Computed values

1. MoWSi₄ (Cmmm): HSE06 hybrid DFT conventional cell volume 159.6 Å³, number of formula units Z 2, volume per atom 13.30 Å³
2. ScIr₂Al₂ (P4/mbm): r2SCAN meta-GGA conventional cell volume 153.0 Å³, number of atoms in the cell 10, volume per atom 15.30 Å³
3. FeCoNi₂B₄ (Pm): DFT (PBE) conventional cell volume 63.42 Å³, number of atoms in the cell 8
4. Li₃Ni₄FeO₈ (P1̄): r2SCAN+U conventional cell volume (16 atoms) 140.5 Å³, volume per atom 8.780 Å³
5. TaNbC2 (R-3m): DFT (PBEsol) conventional cell volume (hexagonal axes) 131.9 Å³, number of formula units Z 3, volume per atom 10.99 Å³
6. Ta₃Ge₂Si₄ (C222): r2SCAN meta-GGA conventional cell volume 269.0 Å³, number of atoms in the cell 18, volume per atom 14.94 Å³
7. In₃GaN₂As₂ (P3m1): DFT (PBE) conventional cell volume (8 atoms) 171.4 Å³, volume per atom 21.42 Å³
8. CaMn(SeO₃)₂ (Pc): r2SCAN+U conventional cell volume 273.6 Å³, number of atoms in the cell 20, volume per atom 13.68 Å³
9. SnHgSeTe (Pmm2): PBE+SOC conventional cell volume (Z = 1) 119.5 Å³, volume per atom 29.87 Å³
10. PbBi₂TiO₆ (R3): MS-PBEl conventional cell volume (hexagonal axes, 30 atoms) 467.3 Å³
11. InGaSb2O8 (P-1): HSE06 hybrid DFT conventional cell volume 137.7 Å³, number of formula units Z 1, volume per atom 11.47 Å³
12. Sr₃GaN₃ (P6₃/m): DFT (PBE) conventional cell volume 273.1 Å³, number of atoms in the cell 14
13. Cs₂BaSrI₆ (P2₁/c): r2SCAN+rVV10 conventional cell volume 1006 Å³, number of formula units Z 2
14. Cd₃ZnSe₄ (Pmm2): DFT-LDA conventional cell volume 207.8 Å³, number of formula units Z 1
15. Pb₂CuH₆ (I4/mmm): DFT-LDA conventional cell volume (18 atoms) 184.4 Å³, volume per atom 10.24 Å³
16. Ti₅AlSb₃ (Pnma): r2SCAN meta-GGA conventional cell volume (Z = 4) 676.8 Å³, volume per atom 18.80 Å³
17. ordered Zn₀.₅Hg₀.₅Se (Cm): Stillinger-Weber (force field) conventional cell volume 404.9 Å³, number of atoms in the cell 16, volume per atom 25.31 Å³
18. mercury(II) telluride (P6₃/mmc): PET-OMAD-S (machine-learned potential) (remark: doubtful: it relaxed to a cell whose proportions differ from the given one's by over 8%) conventional cell volume (Z = 2) 131.5 Å³
19. RbCsAu₆S₄ (Cm): DFT (PBE) conventional cell volume (24 atoms) 735.8 Å³
20. BaMoO4 (P21/c): r2SCAN+U conventional cell volume 414.0 Å³, number of formula units Z 4
21. Cs4CaCdSe4 (I-4): r2SCAN+rVV10 conventional cell volume 751.0 Å³, number of atoms in the cell 20
22. HfNi₂Si₂ (I4/mmm): DFT (PBE) conventional cell volume (Z = 2) 136.5 Å³
23. Pt₂Ni₂SiGe₃ (Pm): DFT (PBE) conventional cell volume 120.5 Å³, number of formula units Z 1, volume per atom 15.07 Å³
24. zirconium chloride (P2/c): optB88-vdW conventional cell volume 269.7 Å³, number of atoms in the cell 10